Simulation summary

Crystal, Symmetry, Theory, Remark, Weiss temperature θW [K], lab value
Li2BaMnV2O8, "P-3, trigonal", r²SCAN+U, -, -2.5, -
CsTlVCl6, "C2, monoclinic", r²SCAN+U+rVV10, -, 6.1, -
FeGa2Cl8, "C2/c, monoclinic", r²SCAN+U+rVV10, -, -1.5, -
Li2Co3MnO8, "C2/m, monoclinic", r²SCAN+U, -, -17, -
Mn4OF6, "P63mc, hexagonal", r²SCAN+U, -, -160, -
Gd2Te4SO14, P-1, r2SCAN, -, -0.79, -
AgTi(SO4)2, "C2/m, monoclinic", r²SCAN+U, -, -1.3, -
Ba3Mn2ZrO9, "P63/mmc, hexagonal", r²SCAN+U, -, -68, -
Nb6FeAs2, "P-62m, hexagonal", r2SCAN, "The state that began with all its spins parallel has lost its moments, and lies 15 meV per spin above this order in r2SCAN, which is far less than parallel spins do in the model. So its spins don't follow the model, and none of these values can be relied on", -166, -
Zn3Fe2O7, "Cmc21, orthorhombic", r2SCAN, -, -236, -
CuMn5Cl12, "C2/m, monoclinic", r²SCAN+U+rVV10, -, -7.2, -
CrVSe4, P-6m2, r2SCAN, -, -417, -
Mn2VO4, "Cm, monoclinic", r²SCAN+U, -, 62, "Mn2VO4 (spinel, Fd-3m): Curie-Weiss temperature -310 K (asymptotic, from Néel hyperbola fit)"
Li5Mn3O8, "P1, triclinic", r²SCAN+U, -, 44, -
NiTi2O2(PO4)2, "P21/c, monoclinic", r²SCAN+U, -, 0.087, -
Ba8Rh3RuO16, "I4/mmm, tetragonal", r2SCAN, -, 103, -
NiPS, "Pmn21, orthorhombic", r2SCAN, -, 125, -
Cs3RbRu2O8, "P-3m1, trigonal", r2SCAN, -, -15, -
CaHfIrO6, "P-31c, trigonal", r2SCAN, -, -196, -
CoPtSbO6, P42nm, r²SCAN+U, -, -93, -
CrTa2F12, "P-1, triclinic", r²SCAN+U+rVV10, -, 0.35, -
TiNbV, "P4/nmm, tetragonal", r2SCAN, "The state that began with all its spins parallel has moments of quite other sizes, and lies 88 meV per spin above this order in r2SCAN, which is far less than in the model. So its spins don't follow the model, and none of these values can be relied on", -2040, -
1:2 ordered perovskite Ba3CoNb2O9, -, r²SCAN+U, -, -6.2, -
ScCo2NiC, P4/mmm, r2SCAN, -, 616, -
AcCoIrO6, P312, r²SCAN+U, -, -112, -
PbOsF7, "P-1, triclinic", r²SCAN+rVV10, -, -7.4, -
AgZnCrF6, "P-31c, trigonal", r²SCAN+U, -, 0.009, -
Ta2Nb5Co6, "R-3m, rhombohedral", r2SCAN, "With all its spins parallel, the crystal lies 9.4 meV per spin above this order in r2SCAN, which is far less than in the model. So its spins don't follow the model, and none of these values can be relied on", -198, -
FeIn2O4, I41/amd, r²SCAN+U, -, -34, -
CsOs(PO4)2, "P-3, trigonal", r2SCAN, -, -181, -
Ba2WF8, "C2/m, monoclinic", r²SCAN+U, -, -0.59, -
HfV6Sn4, "R-3m, rhombohedral", r2SCAN, -, -941, -